{"compound": "MgAgCl3", "space_group": "R-3, No. 148", "method": "DFT-PBEsol", "cell volume (hexagonal axes) [Å³]": 645.0, "number of atoms in the cell": 30, "volume per atom [Å³]": 21.50}
{"compound": "wurtzite-stannite Cu2ZnGeS4", "space_group": "Pmn21, No. 31", "method": "r²SCAN+rVV10", "volume of the conventional unit cell (Z = 2) [Å³]": 292.8, "volume per atom [Å³]": 18.30}
{"compound": "PbF2", "space_group": "Fm-3m, No. 225", "method": "optB88-vdW", "conventional cell volume [Å³]": 211.2, "number of formula units Z": 4}
{"compound": "Ba3Sc2O6", "space_group": "I4/mmm, No. 139", "method": "DFT-PBEsol", "unit-cell volume [Å³]": 360.8, "number of formula units Z": 2}